Formula & Space group & Method & Result \\
\hline
Ge$_3$Si & P2$_1$/m, no. 11 & DFT-r2SCAN & conventional cell volume 176.5 Å³; number of formula units Z 2; volume per atom 22.06 Å³ \\
Ag$_3$VO$_4$ & I$\bar{4}$2m, no. 121 & DFT-PBE & conventional cell volume (Z = 2) 252.2 Å³ \\